{"formula": "BaLa₂O₄ (barium lanthanum oxide)", "sg": "P6₃/mmc", "xc": "r²SCAN", "cell volume (14 atoms) [Å³]": 249.3}
{"formula": "TiW2N3", "sg": "P63mc", "xc": "r²SCAN", "cell volume [Å³]": 141.9, "number of formula units Z": 2}
{"formula": "InAlS₂ (indium aluminum sulfide)", "sg": "C2/c", "xc": "PET-OMAD-S (machine-learned potential)", "cell volume [Å³]": 370.9, "number of atoms in the cell": 16}
{"formula": "Sr-Ca-Tl-In compound SrCaTl₄In₂", "sg": "I4/mmm", "xc": "r²SCAN", "cell volume [Å³]": 455.2, "number of formula units Z": 2, "volume per atom [Å³]": 28.45}
{"formula": "cubic perovskite potassium manganese fluoride", "xc": "PBE", "cell volume [Å³]": 75.91, "number of atoms in the cell": 5}
{"formula": "Ga₂SbSe", "sg": "R3̄m", "xc": "mBEEF", "cell volume (hexagonal axes) [Å³]": 262.2, "number of atoms in the cell": 12}
{"formula": "NaLaBiI (sodium lanthanum bismuth iodide)", "sg": "P4/mmm", "xc": "PBE+D3", "cell volume (4 atoms) [Å³]": 139.2}
{"formula": "CsRb2LuI6", "sg": "R3", "xc": "r²SCAN", "cell volume (hexagonal axes) [Å³]": 1603, "number of formula units Z": 3, "volume per atom [Å³]": 53.42}
{"formula": "PbCd₅Se₆ (lead cadmium selenide)", "sg": "P3m1", "xc": "MACE-MPA-0 (machine-learned potential)", "cell volume (12 atoms) [Å³]": 381.9, "volume per atom [Å³]": 31.83}
{"formula": "Sc-Rh-Hg compound Sc₂Rh₃Hg₂", "sg": "P4/mmm", "xc": "r²SCAN", "cell volume (Z = 1) [Å³]": 128.7}
{"formula": "Li-Sc compound LiSc₃", "sg": "Pm3̄m", "xc": "PBEsol", "cell volume (Z = 1) [Å³]": 89.54, "volume per atom [Å³]": 22.39}
{"formula": "BaIrO₂ (barium iridium oxide)", "sg": "Cmcm", "xc": "r²SCAN", "cell volume [Å³]": 275.9, "number of formula units Z": 4, "volume per atom [Å³]": 17.25}
{"formula": "SrAgLiSi2", "sg": "I-4m2", "xc": "r2SCAN+SOC", "cell volume (Z = 2) [Å³]": 201.1}
{"formula": "SnGeBi₂Se₅", "sg": "Cm", "xc": "HSE06", "cell volume (18 atoms) [Å³]": 529.7}
{"formula": "Co₂VO₃F₃", "sg": "Pmn2₁", "xc": "PBE+U", "cell volume (Z = 2) [Å³]": 203.8}
{"formula": "Y₅Ge₃C", "sg": "P6₃/mcm", "xc": "r²SCAN", "cell volume [Å³]": 406.1, "number of formula units Z": 2, "volume per atom [Å³]": 22.56}
{"formula": "TaNbW2", "sg": "Pm", "xc": "PET-OMat-S (machine-learned potential)", "cell volume (4 atoms) [Å³]": 68.35, "volume per atom [Å³]": 17.09}
{"formula": "lanthanum gallate (LaGaO₃)", "sg": "P6₃/mmc", "xc": "AM05", "cell volume (10 atoms) [Å³]": 140.1}
{"formula": "Sr₃B₂S₆", "sg": "C2/c", "xc": "r²SCAN", "cell volume [Å³]": 1031, "number of atoms in the cell": 44}
{"formula": "BaYFe₂O₅ (barium yttrium iron oxide)", "sg": "Pmma", "xc": "r²SCAN", "cell volume [Å³]": 229.7, "number of formula units Z": 2}
{"formula": "Zr-Nb-Al compound ZrNbAl₆", "sg": "P4/mmm", "xc": "r2SCAN+rVV10", "cell volume (8 atoms) [Å³]": 132.2, "volume per atom [Å³]": 16.52}
{"formula": "Nb₂MoGe₆ (niobium molybdenum germanide)", "sg": "C222", "xc": "r²SCAN", "cell volume [Å³]": 284.4, "number of atoms in the cell": 18}
{"formula": "NaLiRhCl₆ (sodium lithium rhodium chloride)", "sg": "P3̄1c", "xc": "r²SCAN", "cell volume (18 atoms) [Å³]": 403.6}
{"formula": "GaBr3", "sg": "P21/c", "xc": "vdW-DF3-opt2", "cell volume [Å³]": 500.5, "number of atoms in the cell": 16}
{"formula": "rock-salt scandium nitride", "xc": "PBE", "cell volume [Å³]": 91.49, "number of formula units Z": 4, "volume per atom [Å³]": 11.44}
{"formula": "NaCu₂VS₄ (sodium copper vanadium sulfide)", "sg": "P4̄2m", "xc": "r²SCAN", "cell volume [Å³]": 181.8, "number of atoms in the cell": 8}
{"formula": "WRe8C", "sg": "P-6m2", "xc": "r²SCAN", "cell volume (10 atoms) [Å³]": 139.2}
{"formula": "Ba₂ZnF₆ (barium zinc fluoride)", "sg": "P3̄m1", "xc": "HSE06", "cell volume (9 atoms) [Å³]": 132.7}
{"formula": "ScCo₃B₂ (scandium cobalt boride)", "sg": "P6/mmm", "xc": "PET-OMat-S (machine-learned potential)", "cell volume [Å³]": 61.43, "number of formula units Z": 1}
{"formula": "NaAlSnTe₃Se", "sg": "P1", "xc": "AM05", "cell volume (7 atoms) [Å³]": 248.6}
{"formula": "CsCuSnO₃ (cesium copper tin oxide)", "sg": "Cmcm", "xc": "r2SCAN+rVV10", "cell volume (Z = 4) [Å³]": 485.0}
{"formula": "C₁₁H₁₅N₃O₅", "sg": "P1̄", "xc": "r2SCAN+rVV10", "cell volume [Å³]": 588.2, "number of atoms in the cell": 68}